Calculated properties

Ni(001)/PtCoO2(11−20) interface; r2SCAN+rVV10; work of separation: 2.84 J/m²; work of adhesion (at most twice the metal's surface energy): 2.84 J/m²; contact angle: 92 degrees; spacing: 1.81 Å